Simulation summary

formula & symmetry & case & functional & remark & result \\
\hline
LaZrSn & P4/nmm & - & DFT (r2SCAN) & - & electric field gradient (EFG) V$_{zz}$ at lanthanum nuclei -2.62 ×10²¹ V/m²; η of the EFG at La 0.00; unsigned quadrupole coupling constant (QCC) of La 13.1 MHz; position of the highest-frequency peak in the lanthanum NQR spectrum 2.80 MHz; electric field gradient (EFG) V$_{zz}$ at zirconium nuclei -1.69 ×10²¹ V/m²; η of the EFG at Zr 0.00 \\
La3NAs2 & Immm & - & DFT-PBEsol & - & density of states N(E) averaged over approximately E$_F$ ± 0.2 eV 0.200 states/eV per atom; polycrystalline shear modulus in the Voigt-Reuss-Hill approximation 42.80 GPa; E$_{Hill}$ 109.2 GPa; VRH Poisson's ratio 0.275; v$_L$ (polycrystal) 4.616 km/s; isotropic aggregate V$_S$ 2.571 km/s \\
HgCdTe$_2$(112) [zincblende (110)]/CeO$_2$(110) junction, coincidence cell 2 & - & - & r2SCAN+rVV10 & - & work of interfacial separation 0.501 J/m2; smallest cross-interface atomic separation 2.21 Å; interface dipole barrier 1.67 eV \\
Sc$_6$WO$_{12}$ & R$\bar{3}$ & - & DFT (r2SCAN) & - & lattice thermal conductivity κ$_a$ at room temperature from r2SCAN BTE calculations 5.42 W/m-K; κ$_L$ along b at room temperature (r2SCAN, phonon BTE) 5.42 W/m-K; κ$_L$ along c at room temperature (r2SCAN-BTE) 7.03 W/m-K; MFP below which phonons contribute 50% of κ$_{lat}$ at room temperature (r²SCAN, BTE) 50.9 nm; r2SCAN-BTE orientationally averaged lattice thermal conductivity at room temperature in the isotopically pure limit 5.97 W/m-K; 4ph scattering rate Γ$_{4ph}$ normalised by the total rate for heat-carrying modes at room temperature (BTE with r2SCAN force constants) 7.9 % \\
WP$_4$O$_{13}$ & P$\bar{1}$ & - & r2SCAN+rVV10 & - & Pugh's ductility index (B/G) 1.23; longitudinal sound velocity 4.28 km/s; v$_t$ 2.67 km/s; Debye sound velocity v$_D$ 2.95 km/s; Θ$_D$ 377 K; minimum lattice contribution to the thermal conductivity 0.99 W/m-K \\
NaTlO$_2$ & R$\bar{3}$m & at 300 K & DFT (r2SCAN) & - & lattice thermal conductivity 5.7 W/m-K; isotopically pure lattice thermal conductivity 5.7 W/m-K; lattice thermal conductivity κ$_L$ for 100 nm grains 4.0 W/m-K; lattice component of thermal diffusivity 2.1 mm²/s; isochoric heat capacity Cv 2.70 MJ/(m³ K); heat-capacity-weighted mean anharmonic linewidth relative to frequency (%) 4.4 \\
Er1 Fe2 Si2 & I4/mmm, No. 139 & - & DFT (r2SCAN) & - & net non-4f magnetic moment 4.98 μB per formula unit; magnetization μ₀M without 4f moments 0.76 T; degree of spin polarisation at the Fermi energy in per cent (4f moments omitted) 9 \\
LaAg$_8$In$_4$ & I4/mcm & element: La & a learned potential, harmonic, on a structure that the potential relaxed and DFT didn't & - & MLIP-predicted lowest ω$_{opt}$(Γ) (< 0 if imaginary) 41 1/cm; ML-potential frequency of the top Gamma-point phonon excluding the LO shift 201 1/cm; MLIP-predicted frequency of the softest cell-doubling mode (negative for an unstable mode) 30 1/cm; MLIP minimum phonon frequency ω$_{min}$ (negative if imaginary, otherwise 0) 0 1/cm; maximum phonon frequency (machine-learning potential) 201 1/cm; ⟨ω$_{ph}$⟩ (ML potential) 106 1/cm \\
benitoite-type KMgP$_3$O$_9$ & - & potassium-on-magnesium antisite & r2SCAN with HSE06 band edges & further charges may be stable & transition level ε(0/-) measured from the VBM 1.71 eV; transition level ε(0/-) measured down from the CBM 5.31 eV \\
Nb3SeBr3Cl4 & P3m1 & - & r2SCAN+rVV10 & - & CBM effective mass 3.20 m_e \\
SrCuGe & I41md & - & DFT (r2SCAN) & - & electric field gradient (EFG) V$_{zz}$ at strontium nuclei -1.95 ×10²¹ V/m²; η of the EFG at Sr 0.42; unsigned quadrupole coupling constant (QCC) of Sr 14.4 MHz; position of the highest-frequency peak in the strontium NQR spectrum 2.36 MHz; electric field gradient (EFG) V$_{zz}$ at copper nuclei 7.14 ×10²¹ V/m²; η of the EFG at Cu 0.22 \\
Mg$_2$Pt$_9$Sb & P4/mmm & - & DFT (r2SCAN) & - & maximum ρλ over the transport axes 24.2 ×10⁻¹⁶ Ω m² \\
TiWO$_5$ & P$\bar{1}$ & - & hybrid DFT (HSE06) & - & net magnetic moment μ 0.0 μB per atom \\
Pt2NiCuAl4 & P4mm & - & DFT (r2SCAN) & - & a 2.960 Å; c 12.21 Å; mass per unit volume 9.627 g cm⁻³; average nearest-neighbor distance ⟨d$_{NN}$⟩ 2.568 Å; average distance from Pt to its 8 nearest neighbors 2.647 Å \\
ordered Ta$_{0.5}$Nb$_{1.5}$AsBi & Cm & - & DFT (r2SCAN) & - & enthalpy of formation -0.2 eV per atom \\
WIr$_2$Zn & P4/mmm & - & DFT (r2SCAN) & - & enthalpy of formation -0.3 eV per atom \\